Simulation summary

According to DFT (r2SCAN), Sr3Zn3Al (C2/m) has a V$_{zz}$(Al) of 1.32 ×10²¹ V/m², an aluminum electric field gradient (EFG) asymmetry parameter of 0.15, a magnitude of e²qQ/h at the Al site of 4.68 MHz and a highest-frequency Al NQR line of 1.40 MHz. At the r²SCAN+rVV10 level, TaI$_{2}$Cl$_{2}$ (Immm) shows a V$_{zz}$(Ta) of -16.7 ×10²¹ V/m², a tantalum electric field gradient (EFG) asymmetry parameter of 0.49, a magnitude of e²qQ/h at the Ta site of 1283 MHz, a highest-frequency Ta NQR line of 268 MHz, a V$_{zz}$(Cl) of 5.25 ×10²¹ V/m² and a chlorine electric field gradient (EFG) asymmetry parameter of 0.19. At the DFT (r2SCAN) level, YSc$_{3}$Ni$_{4}$ (R$\bar{3}$m) shows a V$_{zz}$(Y) of -2.56 ×10²¹ V/m² and an yttrium electric field gradient (EFG) asymmetry parameter of 0.00. According to DFT (r2SCAN), K$_{2}$RuTe$_{3}$O$_{12}$ (R$\bar{3}$m) has a V$_{zz}$(K) of 0.25 ×10²¹ V/m², a potassium electric field gradient (EFG) asymmetry parameter of 0.00, a magnitude of e²qQ/h at the K site of 0.360 MHz, a highest-frequency K NQR line of 0.180 MHz, a V$_{zz}$(Ru) of -15.1 ×10²¹ V/m² and a ruthenium electric field gradient (EFG) asymmetry parameter of 0.00. According to r²SCAN+U, AgNiFeF$_{6}$ (P$\bar{3}$1c) has a V$_{zz}$(Ag) of -1.02 ×10²¹ V/m², a silver electric field gradient (EFG) asymmetry parameter of 0.00, a V$_{zz}$(Ni) of 0.55 ×10²¹ V/m², a nickel electric field gradient (EFG) asymmetry parameter of 0.00, a magnitude of e²qQ/h at the Ni site of 2.14 MHz and a highest-frequency Ni NQR line of 1.07 MHz. According to DFT (r2SCAN), AgMgRhCl6 (P-31c) has a V$_{zz}$(Rh) of -0.147 ×10²¹ V/m², a rhodium electric field gradient (EFG) asymmetry parameter of 0.00, a V$_{zz}$(Cl) of 17.6 ×10²¹ V/m², a chlorine electric field gradient (EFG) asymmetry parameter of 0.70, a magnitude of e²qQ/h at the Cl site of 34.7 MHz and a highest-frequency Cl NQR line of 18.7 MHz. At the DFT (r2SCAN) level, KCON$_{5}$ (P2$_{1}$/c) shows a V$_{zz}$(K) of 2.01 ×10²¹ V/m², a potassium electric field gradient (EFG) asymmetry parameter of 0.29, a magnitude of e²qQ/h at the K site of 2.93 MHz, a highest-frequency K NQR line of 1.48 MHz, a V$_{zz}$(C) of 1.12 ×10²¹ V/m² and a carbon electric field gradient (EFG) asymmetry parameter of 0.13. At the DFT (r2SCAN) level, MgPd3Au3 (P63/m) shows a V$_{zz}$(Mg) of 0.25 ×10²¹ V/m², a magnesium electric field gradient (EFG) asymmetry parameter of 0.00, a magnitude of e²qQ/h at the Mg site of 1.21 MHz, a highest-frequency Mg NQR line of 0.364 MHz and a V$_{zz}$(Pd) of 2.23 ×10²¹ V/m². At the DFT (r2SCAN) level, EuYRh$_{2}$B$_{2}$N$_{2}$ (P4mm) shows a V$_{zz}$(Y) of -9.68 ×10²¹ V/m², an yttrium electric field gradient (EFG) asymmetry parameter of 0.00, a V$_{zz}$(Rh) of 17.1 ×10²¹ V/m² and a rhodium electric field gradient (EFG) asymmetry parameter of 0.08. At the r²SCAN+rVV10 level, CsUO$_{3}$Br (P2$_{1}$/m) shows a V$_{zz}$(Cs) of -6.25 ×10²¹ V/m², a cesium electric field gradient (EFG) asymmetry parameter of 0.16, a magnitude of e²qQ/h at the Cs site of 0.518 MHz, a highest-frequency Cs NQR line of 0.111 MHz, a V$_{zz}$(U) of 59.9 ×10²¹ V/m² and a uranium electric field gradient (EFG) asymmetry parameter of 0.84. At the r²SCAN+rVV10 level, C$_{6}$H$_{6}$NNaO$_{3}$S (P2$_{1}$/c) shows a V$_{zz}$(Na) of -0.81 ×10²¹ V/m², a sodium electric field gradient (EFG) asymmetry parameter of 0.58, a magnitude of e²qQ/h at the Na site of 2.03 MHz, a highest-frequency Na NQR line of 1.07 MHz, a V$_{zz}$(N) of -8.05 ×10²¹ V/m² and a nitrogen electric field gradient (EFG) asymmetry parameter of 0.34. According to DFT (r2SCAN), Sn2IF3 (C2221) has a V$_{zz}$(Sn) of -16.1 ×10²¹ V/m², a tin electric field gradient (EFG) asymmetry parameter of 0.17, a V$_{zz}$(I) of 10.3 ×10²¹ V/m², an iodine electric field gradient (EFG) asymmetry parameter of 0.45, a magnitude of e²qQ/h at the I site of 172 MHz and a highest-frequency I NQR line of 49.8 MHz. According to DFT (r2SCAN), La3AgO6 (P2/m) has a V$_{zz}$(Ag) of 1.53 ×10²¹ V/m² and a silver electric field gradient (EFG) asymmetry parameter of 0.18. According to DFT (r2SCAN), ZrCoSi$_{3}$ (Cmmm) has a V$_{zz}$(Zr) of 2.70 ×10²¹ V/m², a zirconium electric field gradient (EFG) asymmetry parameter of 0.30, a magnitude of e²qQ/h at the Zr site of 11.5 MHz, a highest-frequency Zr NQR line of 3.39 MHz, a V$_{zz}$(Co) of -1.73 ×10²¹ V/m² and a cobalt electric field gradient (EFG) asymmetry parameter of 0.24. At the r²SCAN+rVV10 level, CrB$_{6}$H$_{16}$ (P$\bar{1}$) shows a V$_{zz}$(Cr) of -2.67 ×10²¹ V/m², a chromium electric field gradient (EFG) asymmetry parameter of 0.99, a magnitude of e²qQ/h at the Cr site of 9.68 MHz and a highest-frequency Cr NQR line of 5.58 MHz. At the r²SCAN+U level, AgNiO(AsO4) (P-1) shows a V$_{zz}$(As) of 4.02 ×10²¹ V/m², an arsenic electric field gradient (EFG) asymmetry parameter of 0.70, a magnitude of e²qQ/h at the As site of 30.3 MHz and a highest-frequency As NQR line of 16.3 MHz.